Crystal & Symmetry & System & Theory & Remark & Lattice thermal conductivity in its best direction at 300 K by the Boltzmann equation in HSE06 [W/(m K)] & Mean lattice thermal conductivity with one isotope of each element at 300 K by the Boltzmann equation in HSE06 [W/(m K)] & Lattice thermal conductivity along a at 300 K by the Boltzmann equation in HSE06 [W/(m K)] & Lattice thermal conductivity along b at 300 K by the Boltzmann equation in HSE06 [W/(m K)] & Lattice thermal conductivity along c at 300 K by the Boltzmann equation in HSE06 [W/(m K)] \\
\hline
Mg3NiO4 & Pm-3m & temperature: 300, grain: 20 & hybrid DFT (HSE06) & without scattering by spins & 38.85 & 40.86 & 38.85 & 38.85 & 38.85 \\